{"compound": "CaF8Zn3", "space_group": "Cm", "method": "DFT-r2SCAN", "convex hull distance ΔE_hull [meV per atom]": 58, "atomization energy per atom [eV atom⁻¹]": 4.07, "mass per unit volume [g/cm3]": 4.11}
{"compound": "AuBi2Ni", "space_group": "P-3m1", "method": "DFT-r2SCAN", "remark": "doubtful: differences from other cells or methods may come from unequal k-meshes, smearings or other settings", "lowest ω_opt(Γ) (< 0 if imaginary) [1/cm]": 72.80}
{"compound": "Al3La2RhSi2Y", "space_group": "Amm2", "method": "DFT-r2SCAN", "intensity reflection coefficient at 450 nm [%]": 49, "intensity reflection coefficient at 550 nm [%]": 53, "intensity reflection coefficient at 633 nm [%]": 54, "intensity reflection coefficient at 650 nm [%]": 55}
{"compound": "C18H22N4O4", "space_group": "P-1", "method": "r2SCAN+rVV10", "shortest H–O distance [Å]": 1.03, "shortest C–H distance [Å]": 1.08, "shortest C–O distance [Å]": 1.22, "nearest-neighbour N–N distance [Å]": 1.25, "shortest C–N distance [Å]": 1.34, "nearest-neighbour C–C distance [Å]": 1.38}
{"compound": "B4O8Po", "space_group": "C2/c", "method": "DFT-HSE06", "calculated minimum direct energy gap [eV]": 5.60, "calculated SOC-corrected band gap [eV]": 4.43, "calculated Eg^dir (with SOC) [eV]": 4.43}
{"compound": "CuNTi3", "space_group": "Pm-3m", "method": "DFT-r2SCAN", "elastic stiffness C11 [GPa]": 375, "elastic stiffness C12 [GPa]": 86.2, "elastic stiffness C44 [GPa]": 92.7}
{"compound": "Lu2Ir3Si5", "space_group": "Ibam", "method": "DFT-r2SCAN", "intraband plasma energy at the r2SCAN level [eV]": 2.61, "line resistivity at 8 nm linewidth and 300 K (square cross-section, r2SCAN) [micro-ohm cm]": 95.4, "r2SCAN electron-phonon resistivity at 77 K in the Ziman approximation [micro-ohm cm]": 15.60, "electron transport lifetime τtr at 300 K (Drude model, r2SCAN) [fs]": 7.5, "phonon-limited (1/ρ)(dρ/dT) at T = 300 K from r2SCAN [% per K]": 0.370, "resistivity anisotropy ρ_max/ρ_min (r2SCAN)": 1.62}
{"compound": "Au3Cu12Ni", "space_group": "P4/mmm", "method": "DFT-r2SCAN", "Re εr at 633 nm wavelength": -12, "Im(ε) at 633 nm": 12}
{"compound": "Mn3O16P4Ti", "space_group": "Pm", "method": "DFT-HSE06", "calculated electronic band gap [eV]": 1.1}
{"compound": "Ga2N2TaZr3", "space_group": "P3m1", "method": "PBEsol+DMFT at 600 K with a fixed double counting, paramagnetic", "paramagnetic DMFT band gap [eV]": 0.0, "DMFT mass renormalization": 1.03, "Sommerfeld constant per formula unit calculated within DMFT [mJ/(mol K²)]": 8.4, "largest instantaneous local magnetic moment along one axis from DMFT [μ_B]": 1.65, "largest PM-state long-lived site magnetic moment along one axis calculated with DMFT [μ_B]": 0.10}
{"compound": "Ru3Sb2Sc3Si", "space_group": "P-62m", "method": "DFT-r2SCAN", "elastic stiffness C11 [GPa]": 242, "elastic stiffness C12 [GPa]": 112, "elastic stiffness C13 [GPa]": 90.8, "elastic stiffness C33 [GPa]": 223, "elastic stiffness C44 [GPa]": 82.2}
{"compound": "CuAuIn2S4", "space_group": "Fmm2", "method": "DFT-HSE06", "calculated electronic band gap [eV]": 1.8}
{"compound": "DyNiSb", "space_group": "F-43m", "system": "for T = 600 K", "method": "DFT-r2SCAN", "phonon thermal conductivity (κph) [W/(m·K)]": 4.4, "lattice thermal conductivity without isotope scattering [W/(m·K)]": 4.4, "lattice thermal conductivity of a polycrystal with 100 nm grains [W/(m·K)]": 3.5, "thermal diffusivity of the lattice [mm²/s]": 2.2, "isochoric volumetric heat capacity [MJ/(m³ K)]": 1.96, "heat-capacity-weighted anharmonic linewidth (% of frequency)": 2.4}
{"compound": "ordered ScMg0.5Zn1.5 (10-12) surface", "space_group": "P-3m1", "system": "Sc2MgZn3 termination above Sc2MgZn3", "method": "DFT-r2SCAN", "vacuum work function [eV]": 3.9}
{"compound": "zinc diazide", "space_group": "P2_1/c", "system": "P replacing N, 4e site (0.41, 0.57, 0.82), in equilibrium with the decomposition products of the host", "method": "r2SCAN+rVV10 with HSE06 band edges", "formation energy for EF in the middle of the band gap [eV]": 3.86}
{"compound": "ζ-C3V4", "method": "DFT-r2SCAN", "elastic stiffness C11 [GPa]": 554, "elastic stiffness C12 [GPa]": 138, "elastic stiffness C13 [GPa]": 138, "elastic stiffness C33 [GPa]": 521, "elastic stiffness C44 [GPa]": 124, "elastic stiffness C14 [GPa]": 26.8}